Calculations on IrFe2O6 in P42/mnm, no. 136 with HSE yield a computed lowest direct bandgap of 0.62 eV.
With HSE, we obtain for cubic AgCs2SbCl6 a computed lowest direct bandgap of 3.26 eV, a computed band-gap energy (incl. SOC) of 2.10 eV and a computed direct band gap with SOC of 3.16 eV.